Computed values

formula, symmetry, theory, result
Ca2NI, R-3m, DFT-PBEsol, "volume of the unit cell (hexagonal axes, Z = 3) 265.1 Å³"
PbCl2-type ThS2, Pnma, DFT-PBE, unit-cell volume 270.7 Å³; number of formula units Z 4
Y2ZnZrO6, P2_1/c, DFT-PBE, volume of the unit cell (20 atoms) 252.3 Å³
Li2CuP, F-43m, DFT-PBEsol, cell volume V (Z = 4) 186.2 Å³